Simulation summary

crystal	symmetry	case	method	remark	result
olivine AsLiNiO<sub>4</sub>	-	-	r²SCAN+U and HSE06	-	static k value 7.8
Sc2Cu	Pnma	-	r2SCAN	-	spectral reflectance R(λ) at 450 nm 44 %; spectral reflectance R(λ) at 550 nm 46 %; spectral reflectance R(λ) at 633 nm 52 %; spectral reflectance R(λ) at 650 nm 52 %
BaPPd	I4<sub>1</sub>md	(100) surface plane, 4.4 Å film	r²SCAN+SOC	-	work function 1.92 eV
C<sub>9</sub>H<sub>8</sub>O<sub>4</sub>S	P-1	N atom occupying an O lattice site (N<sub>O</sub>), site 2i at 0.21 0.93 0.62, in equilibrium with the phases into which the crystal would decompose	r²SCAN+rVV10 with HSE06 band edges	further charges may be stable	E<sub>f</sub>(q = -1, E<sub>F</sub> = E<sub>VBM</sub>) 3.81 eV
Al<sub>3</sub>Cu<sub>2</sub>RhZr<sub>3</sub>	P-62m	-	BLYP	doubtful: the average over energy may be far from the value at the Fermi level itself, and can even change the other way	mean density of states in a window of roughly ±0.4 eV centred on E<sub>F</sub> 0.773 states/eV per atom
CrGa<sub>2</sub>Hf<sub>6</sub>	P-62m	-	r²SCAN + SOC	-	magnetocrystalline anisotropy constant 0.35 MJ/m³; E<sub>MCA</sub> 0.38 meV per magnetic atom
MgNi<sub>5</sub>P<sub>3</sub>	Cmcm	-	r2SCAN	-	spectral reflectance R(λ) at 450 nm 48 %; spectral reflectance R(λ) at 550 nm 55 %; spectral reflectance R(λ) at 633 nm 56 %; spectral reflectance R(λ) at 650 nm 56 %
Ga<sub>4</sub>PdSr	Cmcm	-	r2SCAN	-	g(E<sub>F</sub>) 0.33 per eV per atom
ordered Cd<sub>0.8</sub>Hg<sub>0.2</sub>Te	Cm	-	PET-OMat-S (machine-learned potential)	without LO-TO splitting	ω<sub>max</sub>(Γ) 140 cm-1
Cd<sub>2</sub>MgO<sub>3</sub>	Cc	-	r2SCAN	-	conduction-band effective mass 0.23 mₑ
Ag<sub>6</sub>Ga<sub>2</sub>In<sub>3</sub>	P-1	-	r2SCAN	-	Ag 4d partial density of states at the Fermi level per eV per Ag atom 0.045; In 5s partial density of states at the Fermi level per eV per In atom 0.11; In 5p partial density of states at the Fermi level per eV per In atom 0.36; Ga 4s partial density of states at the Fermi level per eV per Ga atom 0.079; Ga 4p partial density of states at the Fermi level per eV per Ga atom 0.32
BNi<sub>4</sub>Pd<sub>2</sub>Sc<sub>2</sub>	P4/mmm	-	r2SCAN	-	volume 12.9 Å^3/atom